First-principles data

BaFeBP2O9 in No. 2 by r2SCAN+U → elastic constant C11 150 GPa, elastic constant C12 59.3 GPa, elastic constant C13 66.2 GPa, elastic constant C22 145 GPa, elastic constant C23 79.9 GPa, elastic constant C33 128 GPa
Ca2MgNi4As3 in P-4m2 by r2SCAN → elastic constant C11 168 GPa, elastic constant C12 46.9 GPa, elastic constant C13 86.1 GPa, elastic constant C33 147 GPa, elastic constant C44 45.3 GPa, elastic constant C66 42.5 GPa
Hf2ON2 in No. 1 by r2SCAN → elastic constant C11 378 GPa, elastic constant C12 150 GPa, elastic constant C13 151 GPa, elastic constant C22 374 GPa, elastic constant C23 151 GPa, elastic constant C33 373 GPa
C8H16CuN8Pt in No. 2 by r2SCAN+rVV10 → elastic constant C44 10.4 GPa, elastic constant C55 9.3 GPa, elastic constant C66 8.2 GPa, elastic constant C14 0.9 GPa, elastic constant C15 2.0 GPa, elastic constant C16 -3.1 GPa
Ti2Ni2Cu2InGa in P-4m2 by r2SCAN → elastic constant C11 264 GPa, elastic constant C12 69.9 GPa, elastic constant C13 140 GPa, elastic constant C33 193 GPa, elastic constant C44 96.8 GPa, elastic constant C66 27.4 GPa
K2AgSb in No. 63 by r2SCAN+rVV10 → elastic constant C44 20.5 GPa, elastic constant C55 8.0 GPa, elastic constant C66 4.7 GPa
ScNi4Ga in No. 216 by r2SCAN → elastic constant C11 233 GPa, elastic constant C12 140 GPa, elastic constant C44 74.7 GPa
NiSnTeO6 in No. 163 by r2SCAN+U → elastic constant C11 342 GPa, elastic constant C12 139 GPa, elastic constant C13 138 GPa, elastic constant C33 267 GPa, elastic constant C44 129 GPa, elastic constant C15 1.9 GPa
ordered HfGa0.5Al1.5 in No. 166 by r2SCAN → elastic constant C11 263 GPa, elastic constant C12 58.3 GPa, elastic constant C13 62.8 GPa, elastic constant C33 261 GPa, elastic constant C44 105 GPa, elastic constant C14 -7.8 GPa
NaAlP2S6 in No. 43 by r2SCAN → elastic constant C11 21.4 GPa, elastic constant C12 14.5 GPa, elastic constant C13 12.5 GPa, elastic constant C22 36.9 GPa, elastic constant C23 18.7 GPa, elastic constant C33 82.6 GPa
Ba7Ga(BO3)6 in No. 148 by r2SCAN → elastic constant C11 96.1 GPa, elastic constant C12 39.9 GPa, elastic constant C13 57.0 GPa, elastic constant C33 136 GPa, elastic constant C44 25.4 GPa, elastic constant C14 -2.9 GPa
BaYMg2Au4 in No. 166 by r2SCAN → elastic constant C11 103 GPa, elastic constant C12 53.5 GPa, elastic constant C13 41.9 GPa, elastic constant C33 71.7 GPa, elastic constant C44 23.5 GPa, elastic constant C14 -3.3 GPa
monoclinic LaCu6 by r2SCAN → elastic constant C44 39.4 GPa, elastic constant C66 30.5 GPa, elastic constant C46 -3.0 GPa
Zr2CoRh in No. 11 by r2SCAN → elastic constant C46 3.6 GPa
Nb3VMo8 in No. 71 by r2SCAN → elastic constant C11 373 GPa, elastic constant C12 209 GPa, elastic constant C13 148 GPa, elastic constant C22 373 GPa, elastic constant C23 145 GPa, elastic constant C33 418 GPa
W4Al11 in P-1 by r2SCAN → elastic constant C45 23.8 GPa, elastic constant C46 -16.6 GPa, elastic constant C56 1.0 GPa
Ta3W in No. 71 by r2SCAN → elastic constant C44 83.4 GPa, elastic constant C55 88.0 GPa, elastic constant C66 60.8 GPa
La3Ag4Ga2 in No. 12 by r2SCAN → elastic constant C11 87.6 GPa, elastic constant C12 55.6 GPa, elastic constant C13 46.2 GPa, elastic constant C22 122 GPa, elastic constant C23 54.5 GPa, elastic constant C33 79.9 GPa
Y2CrRuO7 in No. 74 by r2SCAN+U → elastic constant C11 328 GPa, elastic constant C12 120 GPa, elastic constant C13 126 GPa, elastic constant C22 341 GPa, elastic constant C23 126 GPa, elastic constant C33 336 GPa
YP3O9 in P21/m by r2SCAN → elastic constant C46 9.2 GPa
C4H4Li2O6 in No. 9 by r2SCAN+rVV10 → elastic constant C44 10.1 GPa, elastic constant C55 15.8 GPa, elastic constant C66 23.4 GPa, elastic constant C15 3.1 GPa, elastic constant C25 -5.1 GPa, elastic constant C35 3.8 GPa
AgCrTiS4 in No. 10 by r2SCAN → elastic constant C11 132 GPa, elastic constant C12 40.9 GPa, elastic constant C13 37.2 GPa, elastic constant C22 142 GPa, elastic constant C23 39.1 GPa, elastic constant C33 81.4 GPa
ordered TiTe1.5Se0.5 in No. 164 by r2SCAN+rVV10 → elastic constant C11 86.6 GPa, elastic constant C12 21.5 GPa, elastic constant C13 14.4 GPa, elastic constant C33 30.0 GPa, elastic constant C44 13.7 GPa, elastic constant C14 -4.6 GPa
La2Pd4Zn3Ga in No. 115 by r2SCAN → elastic constant C11 113 GPa, elastic constant C12 84.2 GPa, elastic constant C13 99.4 GPa, elastic constant C33 125 GPa, elastic constant C44 23.5 GPa, elastic constant C66 4.1 GPa
Sc5Co2In4 in No. 55 by r2SCAN → elastic constant C44 57.0 GPa, elastic constant C55 66.4 GPa, elastic constant C66 50.1 GPa
YCuSnS3 in No. 11 by r2SCAN → elastic constant C11 85.5 GPa, elastic constant C12 14.7 GPa, elastic constant C13 28.0 GPa, elastic constant C22 99.4 GPa, elastic constant C23 28.1 GPa, elastic constant C33 68.5 GPa
MnPSe3 in C2/m by r2SCAN+rVV10 → elastic constant C44 7.5 GPa, elastic constant C55 7.1 GPa, elastic constant C66 31.6 GPa, elastic constant C15 1.1 GPa, elastic constant C25 -1.3 GPa, elastic constant C35 -0.2 GPa
Ta6NbMo5 in Cmmm by r2SCAN → elastic constant C44 51.2 GPa, elastic constant C55 44.1 GPa, elastic constant C66 92.3 GPa
AgZrO(PO4) in No. 15 by r2SCAN → elastic constant C46 -0.1 GPa
MgHfPdZn in No. 216 by r2SCAN → elastic constant C11 150 GPa, elastic constant C12 102 GPa, elastic constant C44 69.2 GPa
VO2 in No. 12 by r2SCAN+U → elastic constant C44 63.4 GPa, elastic constant C55 87.1 GPa, elastic constant C66 41.7 GPa, elastic constant C15 -8.3 GPa, elastic constant C25 5.3 GPa, elastic constant C35 12.8 GPa
NaZn(CO3)(OH) in No. 7 by r2SCAN → elastic constant C46 7.3 GPa